Simulation summary

r²SCAN run on NASICON-type BaZr4(PO4)6 finished: frequency of the strongest IR mode = 985 cm-1, integrated intensity of the strongest infrared absorption band = 11222 km/mol, sum of IR intensities = 42197 km/mol, ω_LO,max = 1236 cm-1
r²SCAN run on MnIrS3 in R-3 finished: ω_p = 1.79 eV, rms electron group velocity at E_F = 2.68 ×10⁵ m/s, λ × ρ_0 = 44.7 ×10⁻¹⁶ Ω m², smallest principal plasma frequency = 1.54 eV, ω_p,max = 1.90 eV, resistivity–mean free path product along the best axis = 40.4 ×10⁻¹⁶ Ω m²